Calculated properties

[B1WC] MgV2O5 (Cmcm) (remark: other calculations of this phase find no net moment): total magnetic moment = 2.0 μB per formula unit
[WC] Fe8CuNi3 (P-3m1) (remark: doubtful; another spin order may be lower): total magnetic moment = 5.53 μB per formula unit
[BLYP] HfFeCu4 (F-43m) (remark: another spin order may be lower): total magnetic moment = 1.76 μB per formula unit
[r2SCAN+rVV10] MoP3S2 (R-3m): total magnetic moment = 0.00 μB per formula unit
[r2SCAN] CaLaPt8B2 (P6/mmm): total magnetic moment = 0.00 μB per formula unit
[PBEsol] ZrMn3In6 (Pm) (remark: another spin order may be lower): total magnetic moment = 9.75 μB per formula unit
[vdW-DF-cx] CoNiCu (P4mm) (remark: another spin order may be lower): total magnetic moment = 2.1 μB per formula unit
[HSE06] cubic antiperovskite manganese copper nitride (remark: not the ground state): total magnetic moment = 11.21 μB per formula unit
[PBE] V2Te3 (R-3) (remark: another spin order may be lower): total magnetic moment = 4.04 μB per formula unit
[r2SCAN] Pd2CuIn (I4/mmm): total magnetic moment = 0.00 μB per formula unit
[r2SCAN+rVV10] CsNaBiS2 (Pc): total magnetic moment = 0.00 μB per formula unit
[HSE06] Fe2NiB2 (P2/m) (remark: another spin order may be lower): total magnetic moment = 6.22 μB per formula unit
[r2SCAN] Ni5Si2Te8 (R-3m): total magnetic moment = 0.00 μB per formula unit
[r2SCAN] Pu3Co (Cmcm): total magnetic moment = 0.00 μB per formula unit
[r2SCAN] ScCoSi (Pnma): total magnetic moment = 0.00 μB per formula unit
[PBEsol] CaNiIr (Imma): total magnetic moment = 0.00 μB per formula unit
[r2SCAN] chromium diphosphide (CrP2) (Cmc2_1): total magnetic moment = 0.00 μB per formula unit
[PBE] Sr2TiFeO6 (P4/mmm) (remark: doubtful): total magnetic moment = 2.81 μB per formula unit
[r2SCAN] GdIr3B2 (P6/mmm) (remark: the magnetic order is undecided): total magnetic moment = 7.06 μB per formula unit
[r2SCAN] NbIn5Al (P2/m): total magnetic moment = 0.00 μB per formula unit
[r2SCAN+rVV10] Ba3BiAs (Cmcm): total magnetic moment = 0.00 μB per formula unit
[r2SCAN] Cs3NbO2(O2)2 (P2): total magnetic moment = 0.00 μB per formula unit
[r2SCAN] GdFeO3-type bismuth manganite: total magnetic moment = 4.0 μB per formula unit
[r2SCAN] Sr2SnWO6 (P-3): total magnetic moment = 0.00 μB per formula unit